{"formula": "Cr3RhIr4", "sg": "I4/mmm", "xc": "DFT (r2SCAN)", "electrons per atom (filled shells, Cr 3d)": 5.0, "band centre from the Fermi level (filled shells, Cr 3d) [eV]": -2.14, "electrons per atom (filled shells, Rh 4d)": 8.2, "band centre from the Fermi level (filled shells, Rh 4d) [eV]": -3.37, "electrons per atom (filled shells, Ir 5d)": 7.9, "band centre from the Fermi level (filled shells, Ir 5d) [eV]": -3.40}
{"formula": "LiWSbO6 (010)", "sg": "Pbcn", "case": "terminated by 2 O, with Li beneath, from the bulk band edges", "xc": "DFT (r2SCAN)", "surface electron affinity [eV]": 5.09}
{"formula": "C12H14O6", "sg": "C2221", "xc": "DFT (r2SCAN)", "r2SCAN gap without the coupling [eV]": 4.18}
{"formula": "Li2CoO3", "sg": "C2/m", "xc": "r2SCAN+U shifted to the HSE06 gap", "onset of direct absorption at 1 per μm [eV]": 2.87, "computed onset above band gap [eV]": 0.05, "onset of direct absorption at 10 per μm [eV]": 3.20, "direct absorption at 589 nm [per μm]": 0.00, "efficiency of an ideal solar cell 0.5 μm thick by direct absorption [%]": 6.0}
{"formula": "hcp Pt", "xc": "DFT (r2SCAN)", "energy of formation [eV/atom]": 0.06}
{"formula": "Ba2CaBi2", "sg": "Cmc21", "case": "p-type carriers", "xc": "r2SCAN with spin–orbit coupling", "remark": "The undoped crystal's own electrons and holes change the coefficient by 10 μV/K or more up to 10¹⁸ per cm³ at 900 K, and the second set's often at heavier doping and lower temperature too. Those values hang on the gap, and on giving electrons and holes the same relaxation time. r2SCAN usually makes a gap too narrow", "highest power factor over relaxation time (300 K) [×10¹⁰ W/(m K² s)]": 4.3, "highest power factor over relaxation time (600 K) [×10¹⁰ W/(m K² s)]": 9.2, "highest power factor over relaxation time (900 K) [×10¹⁰ W/(m K² s)]": 12}
{"formula": "Zn0.5625Cd0.4375S0.125Se0.875/Zn0.875Mg0.125S0.3125Te0.6875 on InP(001)", "xc": "HSE06 with spin–orbit coupling", "electron barrier from the first layer into the second [eV]": 0.649, "hole barrier from the first layer into the second [eV]": -0.629, "computed first layer's gap [eV]": 1.812, "computed second layer's gap [eV]": 1.832}
{"formula": "TaRhIrGa", "sg": "I-4m2", "xc": "DFT (r2SCAN)", "shear modulus [GPa]": 93.9, "Young's modulus [GPa]": 251, "Poisson ratio": 0.34, "density [g/cm³]": 15.3, "hydrostatic bulk modulus [GPa]": 260, "universal anisotropy index": 1.1}
{"formula": "Ce4AmN5", "sg": "I4/mmm", "xc": "DFT (r2SCAN)", "electrons per atom (filled shells, Am 5f)": 6.4, "band centre from the Fermi level (filled shells, Am 5f) [eV]": -0.68, "electrons per atom (filled shells, N 2p)": 3.9, "band centre from the Fermi level (filled shells, N 2p) [eV]": -2.85}
{"formula": "Mg2WMoO6", "sg": "P1", "xc": "r2SCAN+U", "sizes of spin moments (with spin-orbit coupling, W) [μB]": 0.41, "sizes of spin moments (with spin-orbit coupling, Mo) [μB]": 1.72}
{"formula": "CuGaSe2", "sg": "P3m1", "case": "at 300 K", "xc": "DFT (r2SCAN)", "cubic forces at classical thermal displacements percent of harmonic": 23, "four phonon percent of heat carrying phonons scattering": 15, "tunnelling percent of conductivity": 1}
{"formula": "MnAu2F8", "sg": "P21/c", "xc": "r2SCAN+U", "bulk over shear modulus": 1.83, "longitudinal sound speed [km/s]": 2.48, "transverse sound speed [km/s]": 1.40, "mean sound speed [km/s]": 1.55, "Debye temperature [K]": 189, "minimum lattice thermal conductivity [W/(m K)]": 0.49}
{"formula": "HfV4S8", "sg": "P63/mmc", "xc": "r2SCAN shifted to the HSE06 gap", "computed onset above band gap [eV]": 0.02, "onset of direct absorption at 10 per μm [eV]": 1.27, "direct absorption at 589 nm [per μm]": 31, "efficiency of an ideal solar cell 0.5 μm thick by direct absorption [%]": 32.5}
{"formula": "Sr7Sn(BO3)6", "sg": "R-3", "xc": "DFT (r2SCAN)", "rms displacement at 298 K (O, c) [Å]": 0.095, "rms displacement at 298 K (O, perpendicular to c) [Å]": 0.105}
{"formula": "Sc2TiC2", "sg": "C2/m", "xc": "DFT (r2SCAN)", "density [g/cm³]": 3.685, "mean distance to the nearest neighbour [Å]": 2.136, "lattice constant a [Å]": 10.35, "lattice constant b [Å]": 4.669, "lattice constant c [Å]": 6.479, "β of the conventional cell [°]": 111.3}
{"formula": "Ca3TaN3", "sg": "Cmcm", "xc": "PET-OMat-S (machine-learned potential)", "shear modulus (Hill average) [GPa]": 42.76, "Young's modulus (Hill average) [GPa]": 109.0, "Poisson's ratio (Hill average)": 0.274, "longitudinal speed of sound in a polycrystal [km/s]": 5.407, "transverse speed of sound in a polycrystal [km/s]": 3.015, "elastic Debye temperature [K]": 386.4}